Formula; Symmetry; System; Functional; Remark; Result; experiment
CuTaW3O12; P-1, triclinic; -; HSE06; -; "calculated direct gap Eg^dir 1.33 eV; density ρ 7.65 g/cm3; decomposition energy ΔEd (compound minus competing phases) 43 meV per atom"; -
BaCl2·2H2O; P2_1/c, monoclinic; -; HSE06; -; "calculated direct gap Eg^dir 6.84 eV; calculated energy gap including spin-orbit interaction 6.82 eV"; -
SrSn(PO4)2; P-3, trigonal; -; HSE06; -; "calculated direct gap Eg^dir 6.15 eV; calculated energy gap including spin-orbit interaction 5.86 eV; calculated smallest same-k valence-to-conduction gap with SOC 6.14 eV"; SrSn(PO4)2 (phase not stated): optical gap 3.76 eV (UV absorption edge, UV-Vis absorption)
Rb2CuF4; Cmce, orthorhombic; -; r²SCAN; -; calculated direct gap Eg^dir 1.70 eV; -
yttrium metaborate; C2, monoclinic; -; HSE06; -; calculated direct gap Eg^dir 6.90 eV; -
Ba5PbP2; I4/mcm, tetragonal; -; HSE06; -; "calculated direct gap Eg^dir 0.23 eV; calculated energy gap including spin-orbit interaction 0.07 eV; calculated smallest same-k valence-to-conduction gap with SOC 0.13 eV"; -
CaIn2HfO6; R3, rhombohedral; -; HSE06; -; "calculated direct gap Eg^dir 4.20 eV; calculated energy gap including spin-orbit interaction 4.17 eV; calculated smallest same-k valence-to-conduction gap with SOC 4.19 eV"; -
lead diselenide; I4/mcm, tetragonal; -; GW (G0W0 from HSE06); -; "calculated direct gap Eg^dir 0.90 eV; Z factor at the valence band edge 0.77; Z_CBM 0.79"; -
galena (lead sulfide); -; -; HSE06; -; calculated direct gap Eg^dir 0.80 eV; smallest direct gap 0.41 eV (rocksalt, 300 K)
Ca2MnIn2As2Te2; P63/mmc; -; HSE06; -; "calculated direct gap Eg^dir 1.13 eV; calculated energy gap including spin-orbit interaction 1.06 eV"; -
C14H10N4O6S; P-1; -; r²SCAN+rVV10; -; calculated direct gap Eg^dir 1.75 eV; -
Ba2SrTaO6; C2/m; -; HSE06; -; calculated direct gap Eg^dir 0.39 eV; -
Tl3HgZn2F9; P-3m1, trigonal; -; HSE06; -; "calculated direct gap Eg^dir 4.47 eV; calculated energy gap including spin-orbit interaction 4.33 eV; calculated smallest same-k valence-to-conduction gap with SOC 4.40 eV"; -
MoI2; Cmce; -; HSE06, corrected for spin-orbit coupling; it relaxed far from the starting structure; calculated direct gap Eg^dir 2.46 eV; -
C14H18ClNO3; P-1, triclinic; -; HSE06; -; "calculated direct gap Eg^dir 3.57 eV; calculated energy gap including spin-orbit interaction 3.53 eV"; -
CsCu2IBrCl; P2_1/m, monoclinic; -; HSE06; -; "calculated direct gap Eg^dir 3.43 eV; calculated energy gap including spin-orbit interaction 3.36 eV; calculated smallest same-k valence-to-conduction gap with SOC 3.36 eV"; -
NaBaBiHfO6; F-43m, cubic; -; HSE06; -; "calculated direct gap Eg^dir 3.16 eV; calculated energy gap including spin-orbit interaction 3.18 eV; calculated smallest same-k valence-to-conduction gap with SOC 3.21 eV"; -
Na3Sr2F7; I4/mmm, tetragonal; -; HSE06; -; "calculated direct gap Eg^dir 6.06 eV; calculated energy gap including spin-orbit interaction 6.01 eV"; -
Sr3Se2I2; C2/m; -; HSE06; -; "calculated direct gap Eg^dir 3.87 eV; calculated energy gap including spin-orbit interaction 3.48 eV; calculated smallest same-k valence-to-conduction gap with SOC 3.80 eV"; -
Hg2MnF6; P2_1/c, monoclinic; -; r²SCAN+U+rVV10; -; calculated direct gap Eg^dir 0.64 eV; -
C4H4N8O2; P2_1/c, monoclinic; -; HSE06; -; "calculated direct gap Eg^dir 3.44 eV; calculated energy gap including spin-orbit interaction 3.32 eV"; -
TeSO5; P-1, triclinic; -; HSE06; -; "calculated direct gap Eg^dir 5.03 eV; calculated energy gap including spin-orbit interaction 4.74 eV; calculated smallest same-k valence-to-conduction gap with SOC 4.77 eV"; -
NiTi2O5; Cmcm, orthorhombic; -; HSE06; -; calculated direct gap Eg^dir 3.33 eV; -
TlAsS2; P2_1/c, monoclinic; geometry from r2SCAN plus rVV10 nonlocal correlation; GLLB-SC; -; calculated direct gap Eg^dir 2.83 eV; band gap 1.8 eV (lorandite)